DFT results

compound, space group, case, method, remark, result
CuFeO, P4/nmm, -, r2SCAN, -, density of states at the Fermi energy 0.099 per eV per atom
CaMgAsCl, "R-3m, #166", -, rVV10, -, frequency of the lowest Γ-point optical mode (negative values denote imaginary frequencies) 72.83 cm⁻¹
CuMg6ZnO8, "P4/mmm, #123", -, r²SCAN+U, -, Zn NQCC (absolute value) 2.94 MHz; highest pure quadrupole resonance frequency of zinc 0.869 MHz
Cs2PbSeSO8, "R3m, #160", -, r2SCAN, -, hole effective mass (harmonic mean over directions) 3.213 m_0; max. Γ phonon freq. (computed cell) 1137 cm⁻¹
Sc8GeP3Te4, "R-3m, #166", -, r2SCAN, -, Ge-site V_zz 0.77 ×10²¹ V/m²; Ge quadrupolar asymmetry parameter η_Q 0.00; Ge NQCC (absolute value) 3.66 MHz; highest pure quadrupole resonance frequency of germanium 0.609 MHz; P-site V_zz -0.16 ×10²¹ V/m²; P quadrupolar asymmetry parameter η_Q 0.77
Zr4Ir7Sn6, Im-3m, -, r2SCAN, "metallic, and in good metals electrons carry most of the heat", B/G 2.06; P-wave velocity V_P 4.88 km s⁻¹; shear-wave speed c_s 2.65 km s⁻¹; average speed of sound 2.96 km s⁻¹; Debye temp. 333 K; glass limit of κ_lat 0.81 W/m-K
HfTiC2, "R-3m, #166", -, r2SCAN, -, n(Hf 5d) per atom summed over filled states 2.8; n(Ti 3d) per atom summed over filled states 2.6; centre of gravity of the occupied Ti 3d states with respect to the Fermi energy -2.89 eV; n(C 2p) per atom summed over filled states 3.3; centre of gravity of the occupied C 2p states with respect to the Fermi energy -2.92 eV
Li2LaTcN4, "Pmn21, #31", -, r2SCAN, -, atomic volume 12.9 Å³/atom
Ca3Pd3Cu2, "Cmcm, #63", -, r2SCAN, -, average Bader volume of Ca 14.2 Å3; average Bader volume of Pd 27.4 Å3; average Bader volume of Cu 18.4 Å3
Li2AuGa, "F-43m, #216", -, r2SCAN, -, elastic modulus c11 86.3 GPa; elastic modulus c12 60.9 GPa; elastic modulus c44 58.7 GPa
Sr2Ir4InSb3, "P-4m2, #115", -, r2SCAN, -, n(Sb 5s) per atom summed over filled states 1.6; centre of gravity of the occupied Sb 5s states with respect to the Fermi energy -10.45 eV; n(Sb 5p) per atom summed over filled states 3.5; centre of gravity of the occupied Sb 5p states with respect to the Fermi energy -4.27 eV
PuGa2, P6/mmm, -, r2SCAN, -, m(Pu) 5.16 μB
bixbyite Sc2O3, -, V_O–N_O, HSE06, N_O–v_O(+6) may not be converged, "complex binding energy (Fermi level at the host's own trapped hole's level, positive means attraction) -1.53 eV"
Ni(111)/BaO-terminated BaZrO3(001) interface, -, -, r²SCAN+rVV10, this method failed a lab check: a work of adhesion's change between two substrates, work of separation W_sep 1.04 J/m²; interfacial work of adhesion (bounded above by 2γ of the metal) 1.04 J/m²; angle of contact 125 degrees
MnBi2, "Pnnm, #58", -, HSE06, not the ground state; doubtful: it relaxed to a cell whose proportions differ from the given one's by over 8%, frequency of the lowest Γ-point optical mode (negative values denote imaginary frequencies) 19.85 cm⁻¹
BiOF(001) with a SnO(001) overlayer, -, -, r²SCAN+rVV10, -, work of separation W_sep 0.36 J/m²; shortest nearest-neighbor distance across the interface 3.76 Å; interface dipole potential step ΔV -0.26 eV